r²SCAN+rVV10 with HSE06 band edges run on Cd2SeS [P-4m2], S on Cd's site finished: transition level above valence band (+2/+1) = 0.06 eV, transition level below conduction band (+2/+1) = 1.71 eV, transition level above valence band (+1/0) = 0.46 eV, transition level below conduction band (+1/0) = 1.30 eV, transition level above valence band (0/-1) = 1.43 eV, transition level below conduction band (0/-1) = 0.33 eV
HSE run on a-O0.6667Te0.3333, nitrogen replacing oxygen (NO), mean over sites (remark: this method failed its lab check; a learned potential made the glass) finished: transition level above valence band (+1/0) = 2.07 eV, transition level below conduction band (+1/0) = 1.85 eV, transition level above valence band (0/-1) = 1.04 eV, transition level below conduction band (0/-1) = 2.88 eV, transition level above valence band (+1/-1) = 1.55 eV, transition level below conduction band (+1/-1) = 2.37 eV
r²SCAN+rVV10 with HSE06 band edges run on K2Te [Fm-3m], interstitial Te (remark: further charges may be stable) finished: transition level above valence band (+2/0) = 0.45 eV, transition level below conduction band (+2/0) = 2.54 eV, transition level above valence band (0/-1) = 1.87 eV, transition level below conduction band (0/-1) = 1.12 eV, transition level above valence band (-1/-2) = 2.24 eV, transition level below conduction band (-1/-2) = 0.75 eV
r²SCAN with HSE06 band edges run on ferroelectric LiNbO3 [R3c], interstitial O (remark: further charges may be stable) finished: transition level above valence band (+2/+1) = 1.51 eV, transition level below conduction band (+2/+1) = 3.52 eV, transition level above valence band (+1/0) = 1.75 eV, transition level below conduction band (+1/0) = 3.28 eV, transition level above valence band (0/-2) = 2.78 eV, transition level below conduction band (0/-2) = 2.25 eV
HSE run on Ag2Ga2SeS3 [C2], nitrogen replacing sulfur (NS), site 2b at 0 0.27 0.5 finished: transition level above valence band (0/-1) = 0.43 eV, transition level below conduction band (0/-1) = 1.60 eV
r²SCAN with HSE06 band edges run on cotunnite hafnia, oxygen vacancy (VO), site 4c at 0.48 0.25 0.84 (remark: further charges may be stable) finished: transition level above valence band (+2/+1) = 3.63 eV, transition level below conduction band (+2/+1) = 1.35 eV, transition level above valence band (+1/0) = 3.66 eV, transition level below conduction band (+1/0) = 1.32 eV
HSE run on WSb2O6 [P-1], oxygen self-interstitial (O_i) finished: transition level above valence band (+2/0) = 0.68 eV, transition level below conduction band (+2/0) = 1.76 eV, transition level above valence band (0/-2) = 2.08 eV, transition level below conduction band (0/-2) = 0.36 eV
HSE run on MgZnSe2 [Pmn21], Se on Zn's site (remark: further charges may be stable) finished: transition level above valence band (+2/+1) = 0.29 eV, transition level below conduction band (+2/+1) = 2.72 eV, transition level above valence band (+1/0) = 0.66 eV, transition level below conduction band (+1/0) = 2.35 eV, transition level above valence band (0/-2) = 2.01 eV, transition level below conduction band (0/-2) = 1.00 eV